Computed values

| formula | space group | method | result |
|---|---|---|---|
| SnCoFeZr | F-43m, No. 216 | DFT-r2SCAN | interband ε2 (0.5 eV) 36; interband ε2 (0.75 eV) 34; interband ε2 (1 eV) 20; interband ε2 (1.25 eV) 19; interband ε2 (1.5 eV) 17; interband ε2 (2 eV) 15 |
| VCaB4 | P6/mmm, No. 191 | DFT-r2SCAN | interband ε2 (0.5 eV) 21; interband ε2 (0.75 eV) 22; interband ε2 (1 eV) 24; interband ε2 (1.25 eV) 29; interband ε2 (1.5 eV) 24; interband ε2 (2 eV) 13 |
| Pd2La2Ge3 | Cmcm, No. 63 | DFT-r2SCAN | interband ε2 (0.5 eV) 37; interband ε2 (0.75 eV) 28; interband ε2 (1 eV) 27; interband ε2 (1.25 eV) 25; interband ε2 (1.5 eV) 15; interband ε2 (2 eV) 19 |
| Pd14Y2B5 | I41/amd, No. 141 | DFT-r2SCAN | interband ε2 (0.5 eV) 88; interband ε2 (0.75 eV) 53; interband ε2 (1 eV) 32; interband ε2 (1.25 eV) 29; interband ε2 (1.5 eV) 26; interband ε2 (2 eV) 21 |
| Zn2Au2AgSc | P-3m1, No. 164 | DFT-r2SCAN | interband ε2 (0.5 eV) 98; interband ε2 (0.75 eV) 55; interband ε2 (1 eV) 30; interband ε2 (1.25 eV) 29; interband ε2 (1.5 eV) 22; interband ε2 (2 eV) 12 |
| Mg2Ir3Ge | R-3m | DFT-r2SCAN | interband ε2 (0.5 eV) 89; interband ε2 (0.75 eV) 56; interband ε2 (1 eV) 39; interband ε2 (1.25 eV) 33; interband ε2 (1.5 eV) 31; interband ε2 (2 eV) 25 |
| PtCuBa2O6 | P-3m1, No. 164 | r2SCAN+U | interband ε2 (0.5 eV) 1.0; interband ε2 (0.75 eV) 1.4; interband ε2 (1 eV) 1.7; interband ε2 (1.25 eV) 2.3; interband ε2 (1.5 eV) 3.4; interband ε2 (2 eV) 2.1 |
| GaZn2NiSc4 | R-3m, No. 166 | DFT-r2SCAN | interband ε2 (3 eV) 15; interband ε2 (5 eV) 7.8 |
| Zn4Cu8Y | I4/mmm, No. 139 | DFT-r2SCAN | interband ε2 (0.5 eV) 111; interband ε2 (0.75 eV) 79; interband ε2 (1 eV) 56; interband ε2 (1.25 eV) 32; interband ε2 (1.5 eV) 19; interband ε2 (2 eV) 9.6 |
| CuIr2Sr2Si3 | Amm2, No. 38 | DFT-r2SCAN | interband ε2 (3 eV) 8.9; interband ε2 (5 eV) 7.0 |
| CoFe4Si | P4/mmm, No. 123 | DFT-r2SCAN | interband ε2 (0.5 eV) 55; interband ε2 (0.75 eV) 44; interband ε2 (1 eV) 39; interband ε2 (1.25 eV) 38; interband ε2 (1.5 eV) 34; interband ε2 (2 eV) 29 |
| InCuPd2 | I4/mmm, No. 139 | DFT-r2SCAN | interband ε2 (3 eV) 8.1; interband ε2 (5 eV) 5.8 |